Computed values

With PBEsol, we obtain for RbCdPO4 (I-4, tetragonal) a volume of the unit cell (14 atoms) of 263.0 Å³ and a volume per atom of 18.79 Å³.

With PBEsol, we obtain for TaC (tantalum monocarbide) (P-62m, hexagonal) a unit cell volume (Z = 3) of 71.54 Å³.